Calculated properties

C4H12N2S2Zn (space group C2/c, #15) by r²SCAN+rVV10 -> formation energy per atom -0.24 eV per atom
LT-TiPtGe (100) surface, outermost layer Pt, subsurface TiGe, from the bulk band edges by HSE06 -> surface EA 3.66 eV